Calculated properties

MACE-MPA-0 (machine-learned potential) gives Ni3 V4 (space group P6/mmm) (remark: without LO-TO splitting) a top zone-centre optical mode of 346 cm-1.

r²SCAN+U shifted to the HSE06 gap predicts that Mo13 O33 (space group P1) has an index of refraction at 589 nm for light polarized 29° from the c-axis of 2.20, an index of refraction at 28° to the b-axis for a wavelength of 589 nm of 2.36 and a real part of the refractive index at 589 nm with the electric field 12° off the a axis of 2.38.

Boltzmann equation in r²SCAN+rVV10 predicts that Ge2 S1 Se1 (space group Pmc21) (temperature: 300) has an average κL at 300 K (BTE, r2SCAN) of 4.56 W/mK, a smallest principal value of the lattice thermal conductivity tensor at 300 K from the Boltzmann transport equation with r²SCAN of 1.55 W/mK, a κL,max/κL,min at 300 K (r2SCAN, BTE) of 5.76, an average phonon linewidth-to-frequency ratio at 300 K from the Boltzmann transport equation with r2SCAN of 1.23 % and a relative coherence contribution to the lattice thermal conductivity at 300 K (BTE, r2SCAN) of 1.71 %.

Boltzmann equation in the hybrid HSE06 predicts that Cu1 Lu1 O2 (space group R-3m) (temperature: 300) has a direction-averaged lattice thermal conductivity κ_lat at 300 K from the HSE06 phonon BTE of 27.28 W/mK, a lattice contribution to the thermal conductivity at 300 K, minimized over direction (Boltzmann equation, HSE06 hybrid functional) of 23.61 W/mK, a highest-to-lowest directional ratio of lattice thermal conductivity κl at 300 K obtained by solving the BTE with HSE06 of 1.47, a mean relative phonon linewidth at 300 K (BTE, HSE06) of 1.34 % and a proportion of lattice thermal conductivity due to interband phonon tunnelling at 300 K (Boltzmann transport, HSE06) of 0.34 %.